Computed values

Formula & Symmetry & System & Functional & Remark & ΔE_OH* (r2SCAN) [eV] \\
\hline
Mg4Rh3Zn & I4/mmm & slab: large & r²SCAN & −1.83 eV on another face & -1.47 \\